Simulation summary

Crystal & Space group & System & Functional & Result & lab value \\
\hline
Mo & - & +3% strain along the [111] axis, no transverse cell relaxation & PET-MAD-S 1.6 (machine-learned potential) & strain energy Es 12.75 meV per atom; stress along the uniaxial loading direction (positive for tension) 8.450 GPa & - \\
Cs₂Se & Fdd2 & - & r²SCAN+rVV10 & mass per unit volume 4.14 g cm⁻³; decomposition energy (negative if stable) 78 meV per atom; E_coh 2.66 eV per atom & Cs2Se (phase not stated): density = 4.39 g/cm³ (pycnometric), cohesive energy = 2.85 eV per atom (heats of formation) \\
Dy₂CoAs₂ & P6₃/mmc & - & r2SCAN & ΔHf -1.25 eV per atom & - \\
La₃Lu & Pm3̄m & - & r²SCAN+rVV10 & mass per unit volume 7.19 g cm⁻³; decomposition energy (negative if stable) 28 meV per atom; E_coh 4.29 eV per atom; Fermi-level density of states 1.09 per eV per atom & - \\
zinc-blende AlP & F-43m & +1.6% uniaxial strain along [110], other dimensions held & r2SCAN & static k value 9.6 & unstrained AlP (zincblende, F-43m): static permittivity = 9.8 \\
U₃HfSb₅ & P6₃/mcm & - & PBE & mass per unit volume 10.91 g cm⁻³; decomposition energy (negative if stable) -65 meV per atom; E_coh 4.70 eV per atom; Fermi-level density of states 1.84 per eV per atom & - \\
IrCu & P4/mmm & - & MACE-MPA-0 (machine-learned potential) & elastic tensor component C44 110.7 GPa; VRH Poisson's ratio 0.363; vL (polycrystal) 4.369 km s⁻¹; aggregate shear-wave velocity VS 2.027 km s⁻¹; θD^el 286.9 K & - \\
SrCeN₂ & P4/nmm & - & HSE06 & calculated bandgap energy 0.98 eV & - \\